Simulation summary

ZnScCrS4 [Imma], at 600 K by r2SCAN => cubic anharmonicity of the forces at classical thermal amplitudes as a percentage of the harmonic term 25, four-phonon scattering as a percentage of all scattering of heat-carrying phonons 11, coherences' conductivity κ_C as a percentage of total lattice thermal conductivity 6
BiCuSe2 [Pnma], at 300 K by r2SCAN+rVV10 => cubic anharmonicity of the forces at classical thermal amplitudes as a percentage of the harmonic term 23, four-phonon scattering as a percentage of all scattering of heat-carrying phonons 17, coherences' conductivity κ_C as a percentage of total lattice thermal conductivity 6